Computed values

Crystal; Symmetry; Theory; Theoretical band gap in the semiconducting spin channel [eV]
Ba3U2PuS9; C2/m; r2SCAN+rVV10; 2.37
Ag2SbF8; C2/m, No. 12; r2SCAN+rVV10; 2.33
Hf2US6; C2/m, No. 12; r2SCAN+rVV10; 1.73
V2ZnSe4; I41/amd, No. 141; DFT (r2SCAN); 0.78
Pu3CrNa3S8; R-3m, No. 166; DFT (r2SCAN); 3.16
IrEu2LiO6; P21/c, No. 14; DFT (r2SCAN); 3.85
Au2RbF8; P-1, No. 2; DFT (r2SCAN); 2.83
KHgMn2Cl8; P-1; r2SCAN+U+rVV10; 2.83